DFT results

Calculations on a strontium interstitial (Sr_i) in Sr2VN3 in C2/c, #15 with HSE06 (remark: further charges may be stable) yield a transition level above valence band (+2/+1) of 2.03 eV and a transition level below conduction band (+2/+1) of 0.51 eV. Calculations on MgNi4CoO8 in P-1 with r2SCAN+U yield a field gradient Vzz (Mg) of -0.89 ×10²¹ V/m², a field gradient's asymmetry (Mg) of 0.66, a quadrupole coupling size (Mg) of 4.30 MHz, a highest NQR line (Mg) of 1.20 MHz, a field gradient Vzz (Co) of -15.9 ×10²¹ V/m² and a field gradient's asymmetry (Co) of 0.19. With PBEsol, we obtain for Gd3Pt2In3 in P-62m a density of states within about 0.2 eV of the Fermi level of 0.616 states/eV per atom, a spin polarisation near the Fermi level of -3.57 % and a largest spin moment on one atom of 6.801 μB. With HSE06+D3, we obtain for In2TeSe in P63mc a lowest optical phonon at the zone centre (negative if imaginary) of 15.09 cm⁻¹. With PBEsol, we obtain for Y2Mn3NiGe4 in C222, #21 an energy of formation of -0.56 eV per atom. With r²SCAN, we obtain for Ca2LaMg in P4mm a nearest neighbours (Ca–Mg) of 3.43 Å, a nearest neighbours (La–Mg) of 3.43 Å and a nearest neighbours (Ca–La) of 3.89 Å. With r²SCAN, we obtain for alluaudite-type Na3In2(PO4)3 an elastic constant (C11) of 139 GPa, an elastic constant (C12) of 42.2 GPa, an elastic constant (C13) of 64.7 GPa, an elastic constant (C22) of 173 GPa, an elastic constant (C23) of 53.8 GPa and an elastic constant (C33) of 173 GPa. Calculations on Cu3Si2 in R-3m, #166 (under +3.38% shear between [0001] and [1-100]) with PBEsol yield a density of states within about 0.2 eV of the Fermi level of 0.270 states/eV per atom, an energy relative to the unstrained cell of 2.772 meV/atom and a shear stress of 2.101 GPa.